Calculated properties

LiSnVO4 in Imma by PBE+U -> total magnetic moment 0.00 μB/formula unit
LuPaIr$_2$ in Cm, No. 8 by DFT (r2SCAN) -> total magnetic moment 0.00 μB/formula unit
CaThF$_6$ in Cmme, No. 67 by DFT (r2SCAN) -> total magnetic moment 0.00 μB/formula unit
La2C3 in I4/mmm by r²SCAN+rVV10 -> total magnetic moment 0.00 μB/formula unit
PbBi$_2$O$_4$ in Cmcm, No. 63 by r²SCAN+rVV10 -> total magnetic moment 0.00 μB/formula unit
Li$_2$Mg$_2$HgCd$_5$ in P4mm, No. 99 by DFT (r2SCAN) -> total magnetic moment 0.00 μB/formula unit
Ca3BC2H in P4/mmm by DFT (r2SCAN) -> total magnetic moment 0.00 μB/formula unit
D022 TaPd$_3$ by DFT (r2SCAN) -> total magnetic moment 0.00 μB/formula unit
K3Tb(PO4)2 in P21/m by DFT (r2SCAN) (remark: 4f moments left out) -> total magnetic moment 0.00 μB/formula unit
Ag$_6$BiF$_{12}$ in R$\bar{3}$, No. 148 by DFT (r2SCAN) -> total magnetic moment 3.00 μB/formula unit
MnFePd$_6$ in P4/mmm, No. 123 by DFT (PBEsol) -> total magnetic moment 8.71 μB/formula unit
Na$_3$TlCl$_4$ in Pm$\bar{3}$m, No. 221 by DFT (r2SCAN) -> total magnetic moment 0.00 μB/formula unit
Co2FeSi in Fm-3m by DFT (PBEsol) -> total magnetic moment 5.15 μB/formula unit
C$_{14}$H$_{19}$N$_2$O$_2$ in Cc, No. 9 by r²SCAN+rVV10 -> total magnetic moment 1.00 μB/formula unit
Pu$_4$SbP$_3$ in Pm$\bar{3}$m, No. 221 by DFT (r2SCAN) (remark: another spin order may be lower) -> total magnetic moment 19.95 μB/formula unit
K$_{16}$PbSi$_7$Se$_8$S$_{16}$ in Cm, No. 8 by r²SCAN+rVV10 -> total magnetic moment 0.00 μB/formula unit